Calculated properties

Ti3Nb [I4/mmm]
functional: r²SCAN
mean atoms-in-molecules (AIM) charge on Ti: 0.49 e
mean atoms-in-molecules (AIM) charge on Nb: -1.47 e